Computed values

Compound; Symmetry; Theory; Formation energy [eV per atom]
TlLiNa2I4; Cmmm; DFT (r2SCAN); -1.37
Al8Mo3Ti; Pm; PET-MAD-S 1.6 (machine-learned potential); -0.12
RuTlO4Cl; C2/m; r2SCAN+rVV10; -0.80
Ti4CuGa5; P4/m; DFT (r2SCAN); -0.45
Hg2MgCs2Te4; Ibam; r2SCAN+rVV10; -0.82
Zn2Ge; Fm-3m; WC; 0.17
wolframite-type indium vanadate; P2/c; DFT (r2SCAN); -2.23
BiO(IO3); Pca21; HSE06+D3; -0.71
PaPdI6; C2/m; r2SCAN+rVV10; -0.79
ScZrTi2As2; I4mm; TM; -1.10
Ca3AsClBr2; P4/mmm; MS2; -1.99
ZrAl2SrO6; R32; SevenNet-l3i5+D3(BJ) (machine-learned potential); -3.09
Al5Pd2Ba; Immm; PET-MAD-S 1.6 (machine-learned potential); -0.64
SnGa2Rh; Cmcm; DFT (r2SCAN); -0.33
In6Ti5; Immm; DFT (r2SCAN); -0.18
PbAgSr; P-62m; r2SCAN+SOC; -0.44